First-principles data

Within PBE+D3, Cu2ZnGeSe4 (I-4) is found to have a cell volume V of 346.1 Å³ and a number of formula units Z of 2.

Ni2Cu7Sn3 (P3m1) was studied in SevenNet-0 (machine-learned potential), where its cell volume V (12 atoms) equals 168.1 Å³.

RbGaHf$_{2}$O$_{6}$ (P4/mmm) was studied in r2SCAN, where its cell volume V (10 atoms) equals 144.1 Å³.

zircon-type hafnium(IV) silicate was studied in PET-OMat-S (machine-learned potential), where its cell volume V (24 atoms) equals 263.3 Å³.

Within GFN1-xTB (tight binding), In7P6As (R3m) is found to have a cell volume V (hexagonal axes) of 1126 Å³, a number of formula units Z of 3 and a volume per atom of 26.80 Å³.

LiNaTa$_{2}$O$_{6}$ (Amm2) was studied in MACE-MPA-0 (machine-learned potential), where its cell volume V equals 253.5 Å³ and its number of formula units Z equals 2.

La$_{3}$HfBi$_{5}$ (P6$_{3}$/mcm) was studied in r²SCAN+rVV10, where its cell volume V (Z = 2) equals 542.5 Å³.

Within r2SCAN, Ta$_{3}$W$_{4}$ (I4/mmm) is found to have a cell volume V of 233.2 Å³ and a number of atoms in the cell of 14.